Computed values

* K3MnNiO4 (Cmcm): r2SCAN meta-GGA (remark: another spin order may be lower) magnetic moment 4.00 μB per formula unit
* Ni2Al (No. 139): r2SCAN meta-GGA (remark: the magnetic order is undecided) net magnetic moment 0.00 μB/formula unit
* Mn2MoF7 (No. 5): r2SCAN+U net magnetic moment 0.00 μB/formula unit
* Sc4Mg3 (No. 139): r2SCAN+rVV10 (remark: the magnetic order is undecided) total magnetic moment per formula unit 0.48 μB
* Ni3Cu2Al5 (No. 123): r2SCAN meta-GGA total magnetic moment per formula unit 0.00 μB
* Cs2TlNiICl5 (I4/mmm): r2SCAN+rVV10 magnetic moment per formula unit 0.00 μB
* Pt3Fe2Ni (No. 25): r2SCAN meta-GGA (remark: another spin order may be lower) net moment 7.94 μB/formula unit
* Ti5Zn2Al (No. 139): r2SCAN meta-GGA (remark: the magnetic order is undecided) magnetic moment 2.31 μB/formula unit